First-principles data

According to DFT (r2SCAN), NiO6SeSr2 (I4/m) (remark: not the ground state) has a cell volume V of 230.1 Å³ and a number of formula units Z of 2.

According to r²SCAN+rVV10, Cl6LiRb2Sc (Fm-3m) has a cell volume V (40 atoms) of 1002 Å³.